We ran PBEsol on monoclinic cadmium stannate (C2/m, monoclinic) and found that its CBM effective mass is 0.22 m_e. In experiments on Cd2SnO4 (phase not stated), the electron mass is 0.36 m_e (film, 7e+20 carriers per cm³, 298 K, degenerate n-type, sputtered, from real permittivity, optical Drude analysis).